Formula & Space group & Functional & Cell volume V (hexagonal axes, 24 atoms) [Å³] \\
\hline
CdPb$_3$S$_3$Se & R3m & PET-MAD-S 1.6 (machine-learned potential) & 614.6 \\